Calculated properties

* SrCa2Sb2 [P-3m1]: r2SCAN+rVV10 elastic constant C11 62.1 GPa, elastic constant C12 27.6 GPa, elastic constant C13 24.2 GPa, elastic constant C33 39.2 GPa, elastic constant C44 26.7 GPa, elastic constant C14 -1.3 GPa
* Hf5Fe4Ru [P4/mmm]: r²SCAN elastic constant C11 324 GPa, elastic constant C12 87.5 GPa, elastic constant C13 82.9 GPa, elastic constant C33 344 GPa, elastic constant C44 68.5 GPa, elastic constant C66 76.9 GPa
* SrMgF4 [P2_1/c]: r²SCAN (remark: elastically unstable) elastic constant C44 55.0 GPa, elastic constant C55 24.5 GPa, elastic constant C66 -2.6 GPa, elastic constant C15 -8.2 GPa, elastic constant C25 -6.9 GPa, elastic constant C35 -14.5 GPa
* ZrTa2C [Cmmm]: r²SCAN elastic constant C11 356 GPa, elastic constant C12 118 GPa, elastic constant C13 71.1 GPa, elastic constant C22 369 GPa, elastic constant C23 107 GPa, elastic constant C33 376 GPa
* CrRh3S4 [P-43m]: r²SCAN (remark: elastically unstable) elastic constant C11 118 GPa, elastic constant C12 40.6 GPa, elastic constant C44 -2.6 GPa
* YTiO3 [Cc]: r2SCAN+U elastic constant C46 -1.3 GPa
* Ag4MnTe4 [I-42m]: r2SCAN+rVV10 elastic constant C11 50.1 GPa, elastic constant C12 39.7 GPa, elastic constant C13 42.9 GPa, elastic constant C33 55.9 GPa, elastic constant C44 10.7 GPa, elastic constant C66 8.5 GPa
* Sr4Au3Zn [Pmm2]: r²SCAN elastic constant C11 52.8 GPa, elastic constant C12 31.3 GPa, elastic constant C13 27.3 GPa, elastic constant C22 60.9 GPa, elastic constant C23 30.3 GPa, elastic constant C33 49.3 GPa
* Bi2GaO5 [C2/c]: r²SCAN elastic constant C44 47.5 GPa, elastic constant C55 43.6 GPa, elastic constant C66 25.0 GPa, elastic constant C15 -1.5 GPa, elastic constant C25 3.6 GPa, elastic constant C35 25.1 GPa
* Ba6P2NF3 [C2/m]: r2SCAN+rVV10 elastic constant C11 81.7 GPa, elastic constant C12 22.0 GPa, elastic constant C13 28.0 GPa, elastic constant C22 40.0 GPa, elastic constant C23 13.6 GPa, elastic constant C33 36.7 GPa
* Bi2InS4F [C2/m]: r²SCAN (remark: elastically unstable) elastic constant C46 -24.0 GPa
* La3Mg2Ge4 [C2/m]: r²SCAN elastic constant C11 93.1 GPa, elastic constant C12 54.0 GPa, elastic constant C13 27.6 GPa, elastic constant C22 121 GPa, elastic constant C23 31.1 GPa, elastic constant C33 136 GPa
* La3Al2I2 [C2/m]: r2SCAN+rVV10 elastic constant C44 24.3 GPa, elastic constant C55 17.5 GPa, elastic constant C66 22.7 GPa, elastic constant C15 -6.8 GPa, elastic constant C25 2.8 GPa, elastic constant C35 6.4 GPa
* CuCrZrS4 [P2/m]: r²SCAN elastic constant C44 52.1 GPa, elastic constant C55 31.0 GPa, elastic constant C66 15.2 GPa, elastic constant C15 16.6 GPa, elastic constant C25 13.7 GPa, elastic constant C35 -1.3 GPa
* AgCN4H4 [P-1]: r2SCAN+rVV10 elastic constant C45 -0.1 GPa, elastic constant C46 -0.2 GPa, elastic constant C56 -3.4 GPa
* HfZrRu2 [Fm-3m]: r²SCAN elastic constant C11 388 GPa, elastic constant C12 108 GPa, elastic constant C44 78.5 GPa
* TaNbNi4Ir2 [Amm2]: r²SCAN elastic constant C44 127 GPa, elastic constant C55 82.1 GPa, elastic constant C66 97.6 GPa
* HfSnS3 [Pnma]: r2SCAN+rVV10 elastic constant C44 17.5 GPa, elastic constant C55 21.9 GPa, elastic constant C66 31.7 GPa
* Ti8C3ON4 [R-3m]: r²SCAN elastic constant C11 532 GPa, elastic constant C12 142 GPa, elastic constant C13 152 GPa, elastic constant C33 525 GPa, elastic constant C44 204 GPa, elastic constant C14 -12.1 GPa
* MgZnTe2 [Pmn2_1]: r2SCAN+rVV10 and r2SCAN elastic constant C11 69.1 GPa, elastic constant C12 34.6 GPa, elastic constant C13 26.3 GPa, elastic constant C22 71.6 GPa, elastic constant C23 30.1 GPa, elastic constant C33 78.5 GPa
* chenite (Pb4Cu(SO4)2(OH)6): r²SCAN elastic constant C44 19.4 GPa, elastic constant C55 19.1 GPa, elastic constant C66 15.3 GPa, elastic constant C14 -5.5 GPa, elastic constant C15 -1.6 GPa, elastic constant C16 6.4 GPa
* YNi3Si2 [P6/mmm]: r²SCAN elastic constant C11 246 GPa, elastic constant C12 99.0 GPa, elastic constant C13 122 GPa, elastic constant C33 326 GPa, elastic constant C44 96.4 GPa
* LaCuZn2 [F-43m]: r²SCAN (remark: elastically unstable) elastic constant C11 105 GPa, elastic constant C12 54.6 GPa, elastic constant C44 -11.3 GPa
* Y2ScGa2 [P4/mbm]: r²SCAN elastic constant C11 131 GPa, elastic constant C12 34.3 GPa, elastic constant C13 52.1 GPa, elastic constant C33 108 GPa, elastic constant C44 65.3 GPa, elastic constant C66 64.8 GPa